Simulation summary

When RhPd2Pt (space group P4/mmm) is calculated with DFT (r2SCAN), the net magnetic moment per f.u. is 2.45 μB.
We ran DFT (r2SCAN) on Cr2RuRh (space group Pmmn) and found that its net moment is 0.00 μB/formula unit.
We ran DFT (r2SCAN) on Na2PbSnO4 (space group P2/c) and found that its total spin moment per formula unit is 0.00 μB.
We ran DFT (r2SCAN) on Aurivillius-phase SrBi2Ta2O9 (space group Cmc2_1) and found that its total magnetic moment is 0.00 μB per formula unit.
We ran rMS-RPBEl on LuVO3 perovskite and found that its total spin moment per formula unit is 2.0 μB.
When MgNi2H6 (space group P6/mmm) is calculated with DFT (r2SCAN), the magnetic moment is 0.00 μB per formula unit.
We ran r²SCAN+D4 on CuHg2BS4 (space group I-4) and found that its total spin moment per formula unit is 0.00 μB.
We ran r²SCAN+U on SrNi3(CO3)4 (space group R32) and found that its net moment is 2.0 μB/formula unit.
We ran DFT (r2SCAN) on Na2LiTaNb2O6 (space group Cmcm) and found that its total magnetic moment is 0.00 μB per formula unit.
When Pd2Co3 (space group R-3m) is calculated with DFT (PBEsol) (remark: another spin order may be lower), the total magnetic moment is 6.04 μB per formula unit.
We ran DFT (r2SCAN) on SrCa2Ni3Ir3 (space group C2/m) and found that its net moment is 0.00 μB/formula unit.
We ran hybrid DFT (HSE06) on NaSi2N3 (space group Cmc2_1) and found that its total magnetic moment per formula unit is 0.00 μB.
We ran DFT (r2SCAN) on K2NiSb2 (space group Cmcm) and found that its total magnetic moment is 0.00 μB per formula unit.
We ran DFT (r2SCAN) on DyPtAl (space group Pnma) (remark: 4f moments left out) and found that its magnetic moment per formula unit is 0.00 μB.
When Rh2(SO4)3 (space group R-3) is calculated with r²SCAN+rVV10, the magnetic moment per formula unit is 0.00 μB.
When Li3Fe2(P2O7)2 (space group P1) is calculated with hybrid DFT (HSE06), the net moment per formula unit is 1.00 μB.
We ran DFT (r2SCAN) on MgAl2SiP4 (space group I-4) and found that its magnetic moment is 0.00 μB per formula unit.
We ran hybrid DFT (HSE06) on K3Cu2F7 (space group Immm) and found that its net magnetic moment is 0.00 μB per formula unit.
When Li2CaI4 (space group Cmmm) is calculated with r²SCAN+rVV10, the total magnetic moment is 0.00 μB per formula unit.
We ran DFT (r2SCAN) on BaMnPF (space group P4/nmm) (remark: other calculations of this phase find no net moment) and found that its total spin moment is 4.84 μB per formula unit.
When Co3In6Te (space group I4/mmm) is calculated with DFT (r2SCAN), the total magnetic moment is 0.00 μB per formula unit.
We ran DFT (r2SCAN) on CeTaN2S (space group P4mm) and found that its total magnetic moment is 0.00 μB/formula unit.
When CaCoNiGe2 (space group I-4m2) is calculated with DFT (r2SCAN) (remark: other calculations of this phase find no net moment), the total magnetic moment is 1.09 μB per formula unit.
When MnGaSi (space group P4mm) is calculated with DFT (r2SCAN), the net magnetic moment per f.u. is 2.20 μB.